Crystal; Symmetry; Case; Method; Remark; Result
Na₂AgPS₄; Pmn2₁, No. 31; -; r2SCAN shifted to the HSE06 gap; -; "refractive index n_a at 589 nm 2.34; b-axis refractive index at 589 nm 2.23; RI at 589 nm (along c) 2.26"
PbUCl₆; P-31c, No. 163; -; r2SCAN+U; -; calculated bandgap energy 1.73 eV
Ba6TeSe2S3; C2/m; at 600 K; r2SCAN+rVV10; -; "third-order anharmonic force in classically sampled thermal configurations as a percent of the harmonic force 27; four-phonon percentage of the total scattering rate of heat-carrying phonons 13; off-diagonal contribution to lattice thermal conductivity in percent 12"
Ba₂Ga₅Ge₃; Ibam, No. 72; -; r2SCAN meta-GGA; -; volume 22.9 Å³ per atom
FrGeH₃; Pmn2₁, No. 31; -; r2SCAN+rVV10; -; "principal EFG component V_zz at the Fr site -6.34 ×10²¹ V/m²; electric field gradient asymmetry η at the francium nucleus 0.41; principal EFG component V_zz at the Ge site -13.8 ×10²¹ V/m²; electric field gradient asymmetry η at the germanium nucleus 0.02; magnitude of the Ge quadrupole coupling constant 65.4 MHz; highest-frequency Ge NQR line 10.9 MHz"
Sc2Co2Ge; Immm; -; r2SCAN+SOC; -; μ_orb of Co (spins ∥ b) 0.053 μB
La₃Ni₄In₇; C2/m, No. 12; -; r2SCAN meta-GGA; -; "Re(ε) at 633 nm -5.7; imaginary permittivity ε″ at 633 nm 17"
GaAs; -; Si_As-Si_As associate; HSE06 hybrid DFT; -; "(0/-) defect level above the top of the valence band 0.11 eV; (0/-) defect level below the bottom of the conduction band 1.24 eV; (-/2-) defect level above the top of the valence band 0.33 eV; (-/2-) defect level below the bottom of the conduction band 1.01 eV"
glassy silicon-carbon-hydrogen (57 at.% Si, 37 at.% C and 6 at.% H, ρ = 2.329 g/cm³); -; -; r2SCAN meta-GGA; a learned potential made the glass; static dielectric constant ε_0 12.288
Nb3MnGa2C2; P3m1; -; r2SCAN meta-GGA; -; "worst-axis ρ_0λ 40.8 ×10⁻¹⁶ Ω m²; spin polarization P of the electric current -14 %"
β-NaFeO2-type CdGeN₂; -; Nᵢ; r2SCAN with HSE06 band edges; further charges may be stable; "(3+/2+) defect level above the top of the valence band 0.35 eV; (3+/2+) defect level below the bottom of the conduction band 1.92 eV; (2+/+) defect level above the top of the valence band 1.06 eV; (2+/+) defect level below the bottom of the conduction band 1.20 eV; (+/0) defect level above the top of the valence band 1.78 eV; (+/0) defect level below the bottom of the conduction band 0.48 eV"
BaTi₆O₁₂; P-1, No. 2; -; r2SCAN+U; -; "m_e* (DOS) 3.7 m0; conduction-band effective DOS at 300 K 1.8e+20 per cm³; energy separation to the next conduction band of the same spin 0.04 eV; opposite-spin CB edge relative to the overall CB minimum 0.09 eV; hole effective mass m_p* 7.8 m0; hole DOS mass m_dh 7.1 m0"
C₁₀H₈CoN₁₄; C2/c, No. 15; -; r2SCAN+rVV10; -; "E_hull 269 meV atom⁻¹; E_coh 4.97 eV per atom; D_calc 1.73 g/cc"
Sr₂MgPuO₆; P2₁/c, No. 14; -; r2SCAN+U; -; "E_hull 17 meV atom⁻¹; D_calc 6.61 g/cc"
Ni₂IrPd; Pmmm, No. 47; -; r2SCAN meta-GGA; With all its spins parallel, the crystal lies 5.5 meV per spin above this order in r2SCAN, which is far less than in the model. So its spins don't follow the model, and none of these values can be relied on; "Weiss temperature θ_W 151 K; energy span of the magnon dispersion 171 meV"
BaGa₄O₇; C2/c, No. 15; -; r2SCAN's bands fitted to HSE06's (with spin-orbit coupling); -; HSE06+SOC band gap of the bands used 4.24 eV